Computed values

Calculations on Y3RuIn3Ge2 in P-62m with r2SCAN meta-GGA yield a C11 of 149 GPa, a C12 of 47.9 GPa, a C13 of 62.3 GPa, a C33 of 153 GPa and a C44 of 69.5 GPa.

With r2SCAN meta-GGA, we obtain for Zr8NbBi2 in C2/m a C46 of 12.7 GPa.